Simulation summary

We ran MACE-MPA-0 (machine-learned potential) on Co2FeGa (space group Fm-3m) and found that its volume of the conventional unit cell is 188.8 Å³, its number of formula units Z is 4 and its volume per atom is 11.80 Å³. We ran PBE+D3 on Cd1 Mg3 O4 (space group Pm-3m, #221) and found that its volume of the conventional unit cell (8 atoms) is 87.61 Å³. We ran r²SCAN on Ga4 In1 Sb5 (space group I-4, #82) and found that its volume of the conventional unit cell (20 atoms) is 600.1 Å³. When Al3 Ga1 O6 (space group R3, #146) is calculated with PET-MAD-S 1.6 (machine-learned potential), the volume of the conventional unit cell (hexagonal axes) is 263.9 Å³, the number of formula units Z is 3 and the volume per atom is 8.798 Å³. We ran r²SCAN+rVV10 on As8 Ga13 Ge13 K6 (space group F-43m, #216) and found that its volume of the conventional unit cell is 3733 Å³ and its number of atoms in the cell is 160. When MnAgIn2SeS3 (space group Cm) is calculated with MACE-MPA-0 (machine-learned potential), the volume of the conventional unit cell (Z = 2) is 413.1 Å³. When Fe1 Pt4 (space group R-3m, #166) is calculated with MACE-MPA-0 (machine-learned potential), the volume of the conventional unit cell (hexagonal axes, Z = 3) is 226.8 Å³ and the volume per atom is 15.12 Å³. When copper(II) chromate (CuCrO4) (space group Cmcm, #63) is calculated with r²SCAN+U, the volume of the conventional unit cell (Z = 4) is 278.9 Å³. When Ag24 Cu1 P23 S24 (space group Cm, #8) is calculated with r²SCAN, the volume of the conventional unit cell is 2991 Å³ and the number of formula units Z is 2. We ran PET-OMat-S+D3(BJ) (machine-learned potential) on tin disulfide (SnS2) (space group I-42d, #122) (remark: doubtful: it relaxed to a cell whose proportions differ from the given one's by over 8%) and found that its volume of the conventional unit cell is 316.3 Å³ and its number of atoms in the cell is 12. When As2 Cs1 Mg3 P1 Zn1 (space group Pmm2, #25) is calculated with GAM, the volume of the conventional unit cell is 213.4 Å³ and the number of atoms in the cell is 8. We ran revPBE+D3 on scheelite-type barium tungstate (space group I41/a, #88) and found that its volume of the conventional unit cell (24 atoms) is 410.2 Å³. When Fe1 Mo1 V2 (space group Fm-3m, #225) is calculated with HSEsol, the volume of the conventional unit cell is 198.5 Å³ and the number of formula units Z is 4. When As4 Br1 Pr1 Sr2 Y2 (space group P63/mmc, #194) is calculated with r²SCAN+rVV10, the volume of the conventional unit cell (Z = 2) is 561.2 Å³. We ran SevenNet-l3i5 (machine-learned potential) on Hf2 Mo1 N6 Zr3 (space group P-62m, #189) and found that its volume of the conventional unit cell (12 atoms) is 141.7 Å³ and its volume per atom is 11.81 Å³. We ran r²SCAN on In1 Nb1 Ti2 (space group P4/mmm, #123) and found that its volume of the conventional unit cell (Z = 1) is 72.36 Å³. When F6 In1 Na1 Ti1 (space group P312, #149) is calculated with HSE06, the volume of the conventional unit cell (Z = 1) is 162.7 Å³. We ran r²SCAN on Al2 Ir1 Rh1 (space group P4/mmm, #123) and found that its volume of the conventional unit cell is 53.20 Å³ and its number of atoms in the cell is 4. We ran LDA on indium monoselenide (InSe) (space group R3m, #160) and found that its volume of the conventional unit cell (hexagonal axes, 12 atoms) is 338.4 Å³. When Al1 Cu2 In1 O4 (space group P2/m, #10) is calculated with SevenNet-0 (machine-learned potential), the volume of the conventional unit cell (8 atoms) is 97.88 Å³. We ran r²SCAN+U on K3 Ni2 O4 (space group Cmcm, #63) and found that its volume of the conventional unit cell (Z = 4) is 574.2 Å³ and its volume per atom is 15.95 Å³. We ran r²SCAN on Ba2CeO4 (space group Pbam) and found that its volume of the conventional unit cell (14 atoms) is 259.7 Å³. When Al1 O2 Tl1 (space group R32, #155) is calculated with HSE06, the volume of the conventional unit cell (hexagonal axes) is 359.8 Å³ and the number of formula units Z is 6. When cesium hexafluoromanganate(IV) (Cs2MnF6) (space group Fm-3m, #225) is calculated with PBE, the volume of the conventional unit cell (36 atoms) is 782.4 Å³ and the volume per atom is 21.73 Å³. We ran r²SCANh on Zr3TiO8 (space group I-42m) and found that its volume of the conventional unit cell is 263.8 Å³ and its number of formula units Z is 2. When sulfur (S) (space group C2221, #20) is calculated with r²SCAN+D3(BJ) (remark: doubtful: it relaxed to a cell whose proportions differ from the given one's by over 8%), the volume of the conventional unit cell is 197.3 Å³ and the number of atoms in the cell is 8. When Cu2 S1 Se1 (space group P3m1, #156) is calculated with SevenNet-0 (machine-learned potential), the volume of the conventional unit cell (12 atoms) is 221.1 Å³ and the volume per atom is 18.43 Å³. When Ba4 O12 Pd3 Th1 (space group R-3m, #166) is calculated with r²SCAN, the volume of the conventional unit cell (hexagonal axes, 60 atoms) is 912.6 Å³ and the volume per atom is 15.21 Å³. We ran HSE06 on Cd1 Mg1 Zn2 (space group I4/mmm, #139) and found that its volume of the conventional unit cell is 146.9 Å³ and its number of formula units Z is 2. When Li4 N2 Pb1 (space group I41/amd, #141) is calculated with PBEsol, the volume of the conventional unit cell (28 atoms) is 381.9 Å³. When Ni2 O7 Ti2 (space group C2/m, #12) is calculated with PBE+U, the volume of the conventional unit cell is 266.2 Å³, the number of formula units Z is 2 and the volume per atom is 12.10 Å³. We ran SOGGA on Cu1 Hf1 Mo1 Ti1 (space group Imm2, #44) and found that its volume of the conventional unit cell is 125.5 Å³ and its number of formula units Z is 2.